DFT results

[MACE-MPA-0 (machine-learned potential)] CsAgS (P4/nmm): lowest zone-center optical phonon frequency (negative if imaginary) = 35.62 cm-1
[DFT-r2SCAN] NbPdPt (Imm2), on the lattice of NbCoPd (remark: doubtful: differences from other cells or methods may come from unequal k-meshes, smearings or other settings): lowest zone-center optical phonon frequency (negative if imaginary) = 174.8 cm-1
[PET-OMat-S (machine-learned potential)] hexagonal FeGe (P6/mmm), -3.6% uniaxial strain along [1-100], other dimensions held: lowest zone-center optical phonon frequency (negative if imaginary) = 137.2 cm-1
[DFT-r2SCAN] MnFe2Ni (R-3m): lowest zone-center optical phonon frequency (negative if imaginary) = 98.42 cm-1
[MACE-MPA-0 (machine-learned potential)] cubic cesium lead chloride: lowest zone-center optical phonon frequency (negative if imaginary) = 18.33 cm-1
[SevenNet-l3i5 (machine-learned potential)] SrGaTaO5 (C2/c): lowest zone-center optical phonon frequency (negative if imaginary) = 64.52 cm-1
[PET-OMat-S (machine-learned potential)] BeGeP2 (I-42d): lowest zone-center optical phonon frequency (negative if imaginary) = 135.7 cm-1, Tr(κL)/3 at 300 K = 58.38 W/mK, κL perpendicular to c at 300 K = 59.21 W/mK, κL,c(300 K) = 56.71 W/mK, direction-averaged lattice contribution to the thermal conductivity at 300 K with every element isotopically pure = 69.11 W/mK
[MACE-MPA-0 (machine-learned potential)] Fe4Ag5 (I4/mmm), on the lattice of Fe4Pt5: lowest zone-center optical phonon frequency (negative if imaginary) = 69.56 cm-1